Computed values

r2SCAN+U predicts that Na2U(PO4)2 (space group P-3) has a magnitude of the spin contribution to the uranium magnetic moment in the presence of SOC of 1.62 μB and a spin contribution to the total magnetic moment with SOC of 1.90 μB per formula unit.
DFT (r2SCAN) gives FeIr3 (space group Imm2) a magnitude of the spin contribution to the iron magnetic moment in the presence of SOC of 3.25 μB.
r2SCAN+U+rVV10 predicts that Tl2PbCrCl6 (space group P-1) has a magnitude of the spin contribution to the chromium magnetic moment in the presence of SOC of 3.42 μB.
DFT (r2SCAN) predicts that UCr4C4 (space group I4/m) has a magnitude of the spin contribution to the uranium magnetic moment in the presence of SOC of 1.23 μB.